Cs3As2Br9 in P-3m1, #164 was studied in r²SCAN+rVV10, where its distance to the convex hull equals 0.0 meV per atom, its atomization energy per atom equals 2.80 eV/atom and its volumetric mass density equals 4.46 g/cm^3.
AgH2As3O9 in P-1, #2 was studied in HSE06, where its calculated bandgap energy equals 2.75 eV.
Within r2SCAN, Ca3LaPt4 in P4/mmm is found to have an average net Bader charge per Ca atom of 1.38 e, an average net Bader charge per La atom of 1.53 e and an average net Bader charge per Pt atom of -1.41 e.
1L-PtSSe/1L-BiTeCl was studied in r²SCAN+rVV10, where its binding energy between the layers equals 11.08 meV/Å^2 and its d_int equals 3.38 angstrom.
Within r²SCAN+rVV10, Tl2HI2 in C2/m, #12 is found to have a distance to the convex hull of 67 meV per atom, an atomization energy per atom of 2.50 eV/atom, a volumetric mass density of 6.52 g/cm^3 and a ΔH_f (incl. SOC) of -0.449 eV/atom.
Within HSE06, Ag7Se3F in Cm is found to have a calculated bandgap energy of 0.00 eV.
B2 IrAl in Pm-3m was studied in PBEsol + spin-orbit coupling, where its ω_p equals 4.0 eV, its ⟨v_F²⟩^(1/2) equals 0.65 ×10⁶ m/s, its logarithmic moment ω_ln of the Eliashberg function equals 14 meV, its α²F(ω)/ω-weighted RMS phonon energy equals 22 meV, its Eliashberg function moment 2∫ω α²F(ω) dω equals 46 meV² and its energy below which phonons contribute 50% of the EPC constant λ equals 15 meV.
Within PBEsol, Pt3Cu in Cmmm is found to have a density of states within about 0.2 eV of the Fermi energy of 0.825 states/eV per atom, an average Fermi velocity of 5.038 10⁵ m/s, a direction-averaged ω_p of 7.433 eV and a direction-averaged ρλ of 5.899 10⁻¹⁶ Ω m².
SrTi2O5 in C2 was studied in r2SCAN, where its largest electro-optic tensor element r_ij equals 16.8 pm/V, its largest product of the cubed refractive index and the Pockels coefficient equals 185 pm/V and its maximum electro-optic figure of merit n³r/ε (ε along the field) equals 6.19 pm/V.
Within HSE06, ZrNd2Rb2Se6 in C2/m, #12 (remark: 4f levels left out) is found to have a calculated bandgap energy of 2.25 eV.
Within r2SCAN, Ga2Co4La2Ca in C2/m, #12 is found to have an average net Bader charge per Ca atom of 1.31 e, an average net Bader charge per La atom of 1.24 e, an average net Bader charge per Co atom of -0.66 e and an average net Bader charge per Ga atom of -0.58 e.
Within PBEsol, TiRu5Si4 in P4/mmm is found to have a lowest zone-centre optic mode frequency (negative when imaginary) of 64.04 cm^-1.
Hf2NiS4 in Cm, #8 was studied in r2SCAN, where its rms displacement of S along the a axis at 298 K equals 0.076 angstrom, its root-mean-square displacement of sulfur atoms along b at 298 K equals 0.077 angstrom and its S c-axis RMS displacement at 298 K equals 0.077 angstrom.
P4/nmm LaCuOSe(100) on Fm-3m GeTe(100), fit 2 was studied in r²SCAN+rVV10 with HSE06 band edges, where its valence band offset ΔE_v (positive if lower in GeTe) equals -0.426 eV and its conduction band offset ΔE_c (positive if lower in GeTe) equals 1.92 eV.
Within r²SCAN with HSE06 band edges, Ga on S's site in Y3GaS6 in Cmc21 (site 4a at 0 0.46 0.77) (remark: further charges may be stable) is found to have a number of unpaired electrons (q = +3) of 0.00, a number of unpaired electrons (q = +2) of 1, a number of unpaired electrons (q = +1) of 0.00, a number of unpaired electrons (q = 0) of 1, a number of unpaired electrons (q = -1) of 2 and a number of unpaired electrons (q = -2) of 1.
Pb6CdSTe6 in R3m (-0.5% biaxial strain in the (0001) plane) was studied in r2SCAN, where its strain energy equals 0.369 meV per atom and its average of the two in-plane principal stresses (tension taken as positive) equals -0.338 GPa.
CoBi3O7 in Ama2, #40 was studied in r²SCAN+U, where its Pugh ratio (K/G) equals 2.18, its longitudinal sound velocity v_L equals 4.68 km/s, its S-wave velocity V_S equals 2.50 km/s, its mean sound velocity v_m equals 2.79 km/s, its Debye temperature θ_D equals 352 K and its theoretical minimum κ_L equals 0.96 W/mK.
Within HSE06, C15H13Cl4N3Zn in Imm2, #44 is found to have a calculated bandgap energy of 3.30 eV.
CaNi4Ir2 in I4/mmm was studied in r2SCAN, where its Ni spin moment magnitude (with SOC) equals 0.23 μ_B.
Within r2SCAN, Au9AgMn2 in P4/mmm, #123 is found to have a magnetic moment of 0.00 μ_B/atom.
Y2RhSi2 in C2/m was studied in r2SCAN, where its average Y vibrational frequency ω_av equals 146 cm^-1, its average Rh vibrational frequency ω_av equals 145 cm^-1 and its average Si vibrational frequency ω_av equals 277 cm^-1.
Within HSE06, V_Si-mediated Sn_Si diffusion in SiC in F-43m, #216 (3C, +1 charge state, unpaired electrons: 1) is found to have a ΔE_m for 3D migration of 7.95 eV and a highest solute-jump saddle-point energy E_sp of 6.82 eV.
Within r2SCAN, RuInSr2O6 in P21/c, #14 (T = 600 K) is found to have an intragrain lattice thermal conductivity along a for a grain size of 100 nm of 1.8 W/mK, an intragrain lattice thermal conductivity along b for a grain size of 100 nm of 1.8 W/mK and a lattice thermal conductivity κ_L of an individual 100 nm crystallite along the c axis of 1.8 W/mK.
Within r²SCAN+rVV10, TlCdCsCl6 in P312, #149 ((0001) biaxial strain, ε_∥ = +1.5%, ε_⊥ = 0) is found to have a strain energy of 2.245 meV per atom and an average of the two in-plane principal stresses (tension taken as positive) of 0.688 GPa.
C14H12O5 in P-1 was studied in r²SCAN+rVV10, where its heat of formation equals -0.32 eV/atom.
Ti12PtAl3 in P4/mmm was studied in r2SCAN, where its plasma energy equals 1.86 eV, its v_F,rms equals 1.42 ×10⁵ m/s, its resistivity–mean free path product (ρλ) equals 22.5 ×10⁻¹⁶ Ω m², its plasma frequency along the direction where it is lowest equals 1.60 eV, its largest principal plasma frequency equals 1.97 eV and its ρ_0λ along the best axis equals 19.7 ×10⁻¹⁶ Ω m².
CuPrO3 in R-3c, #167 (+1.12% [11-20]/[0001] shear strain) was studied in PBEsol+DMFT, where its highest long-lived on-site d-electron moment in the paramagnetic (PM) phase equals 0.129 μ_B, its largest unscreened (instantaneous) d-shell local moment equals 0.942 μ_B and its m*/m_band equals 1.344.
C10H14AuF3N5O2P in P-1 was studied in r²SCAN+rVV10, where its phosphorus electric field gradient (V_zz) equals -4.80 ×10²¹ V/m² and its quadrupole asymmetry parameter for phosphorus equals 0.13.
Sc2S3 in Pnma (at 600 K) was studied in r2SCAN, where its ω at 50% κ_ph accumulation (100 nm grains) equals 80 cm^-1 and its ω at 90% κ_ph accumulation (100 nm grains) equals 318 cm^-1.
Within r²SCAN+U, CrTl2KF6 in Fm-3m, #225 is found to have a distance to the convex hull of 0.0 meV per atom, a volumetric mass density of 5.98 g/cm^3 and a ΔH_f (incl. SOC) of -2.618 eV/atom.
Within r²SCAN+rVV10, SnCdP2 chalcopyrite is found to have a volumetric mass density of 4.83 g/cm^3, an energy above the convex hull of competing phases of -31 meV per atom and an atomization energy per atom of 3.13 eV/atom. In experiments on SnCdP2 (I-42d), the density is 4.86 g/cm³ (chalcopyrite, from lattice constants).
L12 PtNi3 in Pm-3m was studied in MEAM (force field), where its average volume per atom equals 12.0 Å³/atom.